Calculated properties

Q: What does r2SCAN give for BaMg₅Ge₂ (space group Immm, no. 71)?
A: The unscreened Drude plasma frequency ħω_p is 1.88 eV, the minimum principal-axis bare plasma energy ħω_p,min is 1.60 eV, the lowest bulk plasmon energy is 11.29 eV, the solar absorptance αs (opaque) is 46 %, the visible light transmission (VLT) through a 10 nm film is 17 % and the hyperbolic bandwidth is 0.00 eV.

Task: estimate the r2SCAN result for Y₆PSe₃S₂ (space group C2/m, no. 12).
Answer: unscreened Drude plasma frequency ħω_p 3.82 eV, minimum principal-axis bare plasma energy ħω_p,min 2.94 eV, lowest bulk plasmon energy 2.49 eV, transparency bandwidth above the plasmon resonance 0.00 eV, LSPR quality factor −ε′/ε″ (λ = 633 nm) 1.1 and solar absorptance αs (opaque) 42 %

Task: estimate the r2SCAN result for Ti₂MoCu (space group P4/mmm, no. 123).
Answer: unscreened Drude plasma frequency ħω_p 4.75 eV, minimum principal-axis bare plasma energy ħω_p,min 4.61 eV, lowest bulk plasmon energy 13.67 eV, solar absorptance αs (opaque) 40 %, visible light transmission (VLT) through a 10 nm film 16 % and hyperbolic bandwidth 0.00 eV

Task: estimate the r2SCAN result for Nb3Ru5 (space group Cmmm).
Answer: unscreened Drude plasma frequency ħω_p 4.58 eV, minimum principal-axis bare plasma energy ħω_p,min 4.17 eV, lowest bulk plasmon energy 10.98 eV, solar absorptance αs (opaque) 38 %, visible light transmission (VLT) through a 10 nm film 9 % and hyperbolic bandwidth 0.00 eV

Q: What does r2SCAN give for ScRh₂Zn (space group P4/mmm, no. 123)?
A: The unscreened Drude plasma frequency ħω_p is 5.04 eV, the minimum principal-axis bare plasma energy ħω_p,min is 4.47 eV, the lowest bulk plasmon energy is 12.92 eV, the solar absorptance αs (opaque) is 45 %, the visible light transmission (VLT) through a 10 nm film is 25 % and the hyperbolic bandwidth is 0.00 eV.

Q: What does r2SCAN give for TiNiZnIn (space group F4̄3m, no. 216)?
A: The unscreened Drude plasma frequency ħω_p is 4.22 eV, the lowest bulk plasmon energy is 13.75 eV, the solar absorptance αs (opaque) is 50 %, the visible light transmission (VLT) through a 10 nm film is 28 % and the absorptive part ε2 of the interband dielectric function averaged from 800 to 2500 nm is 20.

Q: What does r2SCAN give for Y₄IrZn₃ (space group P4/mmm, no. 123)?
A: The unscreened Drude plasma frequency ħω_p is 4.27 eV, the minimum principal-axis bare plasma energy ħω_p,min is 3.31 eV, the lowest bulk plasmon energy is 12.85 eV, the LSPR quality factor −ε′/ε″ (λ = 633 nm) is 0.22, the solar absorptance αs (opaque) is 45 % and the visible light transmission (VLT) through a 10 nm film is 34 %.

Task: estimate the r2SCAN result for Cu₃Au₂ (space group C2/m, no. 12).
Answer: unscreened Drude plasma frequency ħω_p 8.08 eV, minimum principal-axis bare plasma energy ħω_p,min 7.94 eV, LSPR quality factor −ε′/ε″ (λ = 633 nm) 1.1, solar absorptance αs (opaque) 22 %, visible light transmission (VLT) through a 10 nm film 40 % and hyperbolic bandwidth 0.00 eV

Task: estimate the r2SCAN result for BaNi₂Cu (space group R3m, no. 160).
Answer: unscreened Drude plasma frequency ħω_p 4.26 eV, minimum principal-axis bare plasma energy ħω_p,min 2.40 eV, lowest bulk plasmon energy 6.92 eV, LSPR quality factor −ε′/ε″ (λ = 633 nm) 0.05, solar absorptance αs (opaque) 45 % and visible light transmission (VLT) through a 10 nm film 31 %

Q: What does r2SCAN give for Ca₄Ga₂Sn₅ (space group P2/m, no. 10)?
A: The unscreened Drude plasma frequency ħω_p is 3.35 eV, the minimum principal-axis bare plasma energy ħω_p,min is 3.06 eV, the lowest bulk plasmon energy is 12.23 eV, the LSPR quality factor −ε′/ε″ (λ = 633 nm) is 0.01, the solar absorptance αs (opaque) is 46 % and the visible light transmission (VLT) through a 10 nm film is 23 %.

Task: estimate the r2SCAN result for Zr₂PdCu₂ (space group P4/mbm, no. 127).
Answer: unscreened Drude plasma frequency ħω_p 3.65 eV, minimum principal-axis bare plasma energy ħω_p,min 3.00 eV, lowest bulk plasmon energy 14.59 eV, LSPR quality factor −ε′/ε″ (λ = 633 nm) 0.07, solar absorptance αs (opaque) 45 % and visible light transmission (VLT) through a 10 nm film 33 %

Task: estimate the r2SCAN+rVV10 result for Y₄Bi₂AsTe (space group P2/m, no. 10).
Answer: unscreened Drude plasma frequency ħω_p 3.46 eV, minimum principal-axis bare plasma energy ħω_p,min 3.39 eV, lowest bulk plasmon energy 0.87 eV, transparency bandwidth above the plasmon resonance 0.00 eV, solar absorptance αs (opaque) 62 % and visible light transmission (VLT) through a 10 nm film 41 %